Simulation summary

In$_3$Te$_2$Se (space group I4/mmm)
functional: r2SCAN+rVV10
band centre from the Fermi level (filled shells, Te 5p): -3.52 eV
electrons per atom (filled shells, Se 4p): 4.5
band centre from the Fermi level (filled shells, Se 4p): -3.45 eV

Ca$_2$In$_2$Bi$_3$ (space group C2/m)
functional: r2SCAN+rVV10
band centre from the Fermi level (filled shells, Bi 6p): -2.05 eV

YNi$_2$Te$_3$ (space group P2$_1$/m)
functional: r2SCAN
band centre from the Fermi level (filled shells, Te 5p): -3.24 eV

HfZrSnC (space group P-3m1)
functional: r2SCAN
band centre from the Fermi level (filled shells, Sn 5p): -3.20 eV
electrons per atom (filled shells, C 2p): 3.3
band centre from the Fermi level (filled shells, C 2p): -3.70 eV

CoUS$_3$ (space group Pnma)
functional: r2SCAN
band centre from the Fermi level (filled shells, S 3p): -3.73 eV

Ag3Bi2SnSe6 (space group C2/m)
functional: r2SCAN
band centre from the Fermi level (filled shells, Sn 5s): -6.39 eV
electrons per atom (filled shells, Sn 5p): 1.8
electrons per atom (filled shells, Se 4p): 4.6
band centre from the Fermi level (filled shells, Se 4p): -3.13 eV

ordered Ag$_2$Te$_{0.5}$Se$_{2.5}$ (space group I4/m)
functional: r2SCAN
band centre from the Fermi level (filled shells, Se 4p): -3.03 eV

AgNp$_2$I$_8$ (space group C2/m)
functional: r2SCAN+rVV10
band centre from the Fermi level (filled shells, I 5p): -2.30 eV